Simulation summary

At the r2SCAN meta-GGA level, Co2Ni9Ga (P4/mmm) shows a width of the hyperbolic region of 0.00 eV and a mean imaginary part of the interband dielectric function from 800 to 2500 nm of 56.
According to r²SCAN+rVV10, I-4 ZnGa2S4(100) on Pbca HfO2(010) has a minimum interfacial distance of 1.98 angstrom.
At the r2SCAN meta-GGA level, Ca2O2H2BrCl (P3m1) shows a CBM effective mass of 0.42 m_e.
According to N12, YNb2Ni2 (I4/mmm) has a volume per atom of 17 Å3/atom.
According to r²SCAN+U+rVV10, Fe2MnTlCl8 (P1) has a CBM effective mass of 12.00 m_e.
According to HSE12s, AlSc6N7 (Immm) has an isotropic aggregate VS of 6.371 km s⁻¹ and a Debye temperature from elastic constants of 945.6 K.
According to r²SCAN+rVV10, silver aluminum sulfide (103) (I-42d) grown on silver indium sulfide (103) (I-42d) has a work of separation (WoS) of 1.61 J/m2, a minimum distance across the interface of 2.25 angstrom and an interface dipole barrier of 0.65 eV.
At the EV93 level, a (110)-oriented CuLa3O6 surface (P2/m) (9.5 Å thin film) shows a surface electron affinity of 3.7 eV.
At the HSE12 level, BiGaO4 (Cmmm) shows a theoretical direct gap Eg,dir of 1.236 eV.
At the r2SCAN meta-GGA level, CaTi2O10P2 (Fdd2) shows a hole mass along the b-axis of 1.1 m_e, a m*h,a of 1.5 m_e and a hole effective mass along the c axis of 4.2 m_e.
According to r2SCAN meta-GGA, Ru2Ba3O9 (R-3c) has a root-mean-square displacement of Ba along one axis at 298 K of 0.100 angstrom, a root-mean-square displacement of Ru along one axis at 298 K of 0.078 angstrom and a root-mean-square displacement of O along one axis at 298 K of 0.107 angstrom.
At the r2SCAN meta-GGA level, GaCuTi6 (P4/mmm) shows an unscreened plasma frequency of 2.11 eV, a root-mean-square Fermi velocity of 1.76 ×10⁵ m/s, a figure of merit ρ0λ of 21.8 ×10⁻¹⁶ Ω m², a min. plasma freq. of 1.77 eV, a maximum Drude plasma frequency of 2.26 eV and an electrical resistivity times electron mean free path (ρ·λ) for transport along the best axis of 19.5 ×10⁻¹⁶ Ω m².